First-principles data

| crystal | symmetry | method | result |
|---|---|---|---|
| Sr2FeSbO6 | P-1 | r2SCAN | average on-site plus induced spin moment μs per Fe 4.92 μ_B |
| Zn7In6 | R-3m | r2SCAN | wavelength at the reflectance minimum 740 nm; reflectivity at the dip 80 % |
| Co2SnZn | Fm-3m, #225 | r2SCAN | total magnetic moment per atom 0.00 μ_B/atom |
| LaPdAl2 | Cmcm | r2SCAN | density of states within about 0.4 eV of the Fermi energy 0.715 states/eV per atom |